Mg$_{15}$Hf in P-6m2 | r²SCAN | hafnium electric field gradient (V$_{zz}$) 4.51 ×10²¹ V/m² | (V$_{xx}$ − V$_{yy}$)/V$_{zz}$ at the Hf site 0.00 | absolute value of eQV_zz/h at the hafnium nucleus 367 MHz | highest NQR transition frequency for Hf 78.7 MHz
Pt$_{12}$AgSn$_3$ in P4/mmm | r²SCAN | CIELAB lightness L* 83 | a* coordinate in CIELAB color space 0.00 | CIELAB b* 2 | chroma C* 2
AlP (001) contacted by TiRh$_3$ | r²SCAN with HSE06 band edges (remark: this method failed its lab check) | E$_c$ − E$_F$ at the interface 0.70 eV | E$_F$ − E$_v$ at the interface 1.55 eV
Ba$_2$Ti$_5$O$_9$ in P4/mmm, point defect $\mathrm{H_{i}}$[0], 32-atom cell | HSE | density of states within about 0.4 eV of the Fermi energy 0.205 states/eV per atom
Y2Cu2Ge3 in Cmcm | r²SCAN | small-sphere absorption in water over the 400–700 nm range 12 μm²/μm³ | small-sphere absorption in water over the 700–1350 nm range 5.2 μm²/μm³
Ta3AlC2 in P63/mmc | r²SCAN | formation energy per atom -0.65 eV/atom
Mn$_{13}$Fe$_3$ in Amm2 | r²SCAN | calculated band-gap energy 0.00 eV
Sn$_3$O$_4$ in P2$_1$/c, point defect $\mathrm{N_{O}}$, site 4e at 0.1 0.2 0.72 | r²SCAN+rVV10 with HSE06 band edges (remark: further charges may be stable) | charge-state transition level (-1/0) referenced to the VBM 0.90 eV | charge-state transition level (-1/0) under the CBM 1.59 eV
Cu2Ga2Se3S in C2 | r²SCAN | percentage change in lattice constant a for a volume change of 1% 0.33 | percentage b-axis strain at 1% volumetric strain 0.33 | percent change in lattice parameter c per 1% change in volume 0.34
Y2GaSn2 in Immm | PET-OMat-S (machine-learned potential) | arithmetic mean of the Voigt and Reuss shear moduli 30.47 GPa | isotropic Young's modulus in the Voigt–Reuss–Hill (VRH) scheme 78.38 GPa | Poisson's ratio (Voigt–Reuss–Hill average) 0.286 | v$_L$ (polycrystal) 4.038 km/s | aggregate shear-wave velocity V$_S$ 2.210 km/s | elastic Debye temperature θ$_D$ 248.2 K
Pb2Zr3Se8 in C2/m | r²SCAN+rVV10 | average Bader volume per Pb atom 27.0 Å³ | average Bader volume per Zr atom 13.5 Å³ | average Bader volume per Se atom 34.3 Å³
Na2S5 in Pnma, holes | r²SCAN + SOC | maximum power factor divided by relaxation time at 300 K 11 ×10¹⁰ W/(m K² s) | maximum power factor divided by relaxation time at 600 K 18 ×10¹⁰ W/(m K² s) | maximum power factor divided by relaxation time at 900 K 22 ×10¹⁰ W/(m K² s)